Calculated properties

AgZn3Ga4 (C2/m) by r2SCAN meta-GGA → average Bader volume of Ag 17.9 Å^3, average Bader volume of Zn 14.4 Å^3, average Bader volume of Ga 18.2 Å^3
Pt5Hf4GeS20 (C2/m) by r2SCAN+rVV10 → K_0 42 GPa
amorphous Se-As-In (35 at.% As and 17 at.% In, balance Se) by r2SCAN+rVV10 (remark: a learned potential made the glass) → material density 5.00 g/cc
Y2MgSn2 (Immm) by r2SCAN meta-GGA → atomic volume 26.6 Å³/atom
Sc4ZrAu5 (Pmmm) by r2SCAN meta-GGA → D_calc 10.7 g/cc
Er2O2(CN2) (P-3m1), electrons by HSE06 hybrid DFT → S (300 K, doping 1e+18 cm⁻³) -450 μV/K, S (300 K, doping 1e+19 cm⁻³) -256 μV/K, S (300 K, doping 1e+20 cm⁻³) -96 μV/K, S (300 K, doping 1e+21 cm⁻³) -22 μV/K
Zr12CuAl3 (P4/mmm) by r2SCAN meta-GGA → L* (CIELAB colour) 80, CIELAB a* 1, b* 1, colour coordinate C* (CIELAB) 1
CrPt6Au (P4/mmm) by r2SCAN meta-GGA → total magnetic moment per atom 0.00 μB/atom